TiVS3 (P21/m)
functional: DFT-r2SCAN
remark: only rough, in a semimetal
ωp,mid/ωp,max (principal values): 0.61

Mg5MnSb4 (P3m1)
functional: r2SCAN+rVV10
E_f: -0.42 eV atom⁻¹

Zr2RhZn2In6 (P4/mmm)
functional: DFT-r2SCAN
reflectivity for light of wavelength 450 nm: 55 %
reflectivity for light of wavelength 550 nm: 54 %
reflectivity for light of wavelength 633 nm: 52 %
reflectivity for light of wavelength 650 nm: 52 %

La4Y5Sc2 (C2/m)
functional: DFT-r2SCAN
electronic DOS at the Fermi energy: 1.45 per eV per atom

cubic InSb(110) on top of cubic TlBr(110)
functional: r2SCAN+rVV10
work of interfacial separation: 0.32 J/m2
shortest film–substrate distance: 2.77 angstrom
interface dipole potential step ΔV: 0.37 eV

BaHf(AsO4)2 (C2/m)
functional: DFT-r2SCAN
shear modulus G: 34.1 GPa
elastic modulus (E): 84.4 GPa
Poisson's coefficient ν: 0.24
D_calc: 5.17 g/cc
inverse volume compressibility: 43.6 GPa
elastic anisotropy (universal index): 1.3

AgSbCl6 (C2/m)
functional: r2SCAN+rVV10
density of states effective mass of holes: 3.0 m_0
valence-band effective DOS at room temperature: 1.3e+20 cm⁻³
VB1–VB2 splitting: 0.85 eV

CrMnCoSi (F-43m)
functional: DFT-r2SCAN
3p orbital population per Si atom (occupied states): 3.1
Si 3p-band center vs. EF (occupied states): -4.81 eV

Fe7B3 (P63mc)
functional: DFT-r2SCAN
elastic constant C11: 325 GPa
elastic constant C12: 149 GPa
elastic constant C13: 158 GPa
elastic constant C33: 346 GPa
elastic constant C44: 108 GPa

Cs2TlAgBr4 (Cmcm)
functional: r2SCAN+rVV10
main component Vzz of the EFG tensor at Cs: 6.53 ×10²¹ V/m²
cesium electric field gradient (EFG) asymmetry parameter: 0.70
unsigned quadrupole coupling constant (QCC) of Cs: 0.542 MHz
maximum cesium nuclear quadrupole resonance (NQR) frequency: 0.110 MHz
main component Vzz of the EFG tensor at Tl: 11.0 ×10²¹ V/m²
thallium electric field gradient (EFG) asymmetry parameter: 0.42

I2Cl (C2)
functional: PET-OMat-S+D3(BJ) (machine-learned potential)
highest zone-center phonon frequency of the computed cell: 256.5 cm^-1

AgGaSiO4 (I-4)
functional: DFT-r2SCAN
energy above the convex hull: 48 meV atom⁻¹
cohesive energy: 5.17 eV atom⁻¹
D_calc: 4.58 g/cc

Tc3Se4I (P2_1/c), iodine monovacancy (VI)
functional: r2SCAN+rVV10 with HSE06 band edges
unpaired electron number in the q = +1 state: 0.00
unpaired electron number in the q = 0 state: 1
unpaired electron number in the q = -1 state: 2

Ru4Cu3Ag2 (Imm2)
functional: DFT (LDA)
near-Fermi-level density of states (DOS, window half-width ≈ 0.2 eV): 0.969 states/eV per atom

cubic Li2O(111)/4H SiC(0001)A stack, coincidence cell 2
functional: r2SCAN+rVV10 with HSE06 band edges
valence band offset Ev(Li2O) − Ev(SiC): -3.31 eV
conduction band offset Ec(Li2O) − Ec(SiC): 0.217 eV

Ca3Al11 (Immm)
functional: DFT-r2SCAN
E_f: -0.22 eV atom⁻¹